{"formula": "TiRuRhPt", "sg": "Pmmm", "xc": "r2SCAN", "mean Bader charge (Ti) [e]": 1.57, "mean Bader charge (Ru) [e]": -0.23, "mean Bader charge (Rh) [e]": -0.43, "mean Bader charge (Pt) [e]": -0.92}
{"formula": "C14H16N2O5S", "sg": "P-1, triclinic", "xc": "r2SCAN+rVV10", "mean Bader charge (C) [e]": 0.45, "mean Bader charge (H) [e]": 0.14, "mean Bader charge (O) [e]": -1.21, "mean Bader charge (N) [e]": -1.32, "mean Bader charge (S) [e]": 0.15}
{"formula": "Ca3Rh9Sn3Si2", "sg": "P-62m", "xc": "r2SCAN", "mean Bader charge (Ca) [e]": 1.36, "mean Bader charge (Rh) [e]": -0.83, "mean Bader charge (Sn) [e]": 0.54, "mean Bader charge (Si) [e]": 0.88}
{"formula": "K2CuVS4", "sg": "Fddd", "xc": "r2SCAN+rVV10", "mean Bader charge (K) [e]": 0.84, "mean Bader charge (Cu) [e]": 0.51, "mean Bader charge (V) [e]": 1.56, "mean Bader charge (S) [e]": -0.93}
{"formula": "Ti3TaW", "sg": "C2/m, monoclinic", "xc": "r2SCAN", "mean Bader charge (Ti) [e]": 0.89, "mean Bader charge (Ta) [e]": -0.75, "mean Bader charge (W) [e]": -1.92}
{"formula": "Sc6Si5", "sg": "Ibam, orthorhombic", "xc": "r2SCAN", "mean Bader charge (Sc) [e]": 1.49, "mean Bader charge (Si) [e]": -1.78}
{"formula": "Rb2BiTe2", "sg": "Cmc21", "xc": "r2SCAN+rVV10", "mean Bader charge (Rb) [e]": 0.78, "mean Bader charge (Bi) [e]": 0.40, "mean Bader charge (Te) [e]": -0.97}
{"formula": "CsRb(SeH)2", "sg": "Pm", "xc": "r2SCAN+rVV10", "mean Bader charge (Cs) [e]": 0.79, "mean Bader charge (Rb) [e]": 0.82, "mean Bader charge (H) [e]": -0.14, "mean Bader charge (Se) [e]": -0.66}
{"formula": "Na5USe5", "sg": "C2/m, monoclinic", "xc": "r2SCAN+rVV10", "mean Bader charge (Na) [e]": 0.85, "mean Bader charge (U) [e]": 2.04, "mean Bader charge (Se) [e]": -1.26}
{"formula": "Mg5HfIn6", "sg": "Immm, orthorhombic", "xc": "r2SCAN", "mean Bader charge (Mg) [e]": 1.44, "mean Bader charge (Hf) [e]": 0.70, "mean Bader charge (In) [e]": -1.32}
{"formula": "BaBi(CO3)2", "sg": "C2/c, monoclinic", "xc": "r2SCAN", "mean Bader charge (Ba) [e]": 1.67, "mean Bader charge (Bi) [e]": 1.41, "mean Bader charge (C) [e]": 2.32, "mean Bader charge (O) [e]": -1.29}
{"formula": "CrMnB", "sg": "Fddd, orthorhombic", "xc": "r2SCAN", "mean Bader charge (Cr) [e]": 0.57, "mean Bader charge (Mn) [e]": 0.41, "mean Bader charge (B) [e]": -0.98}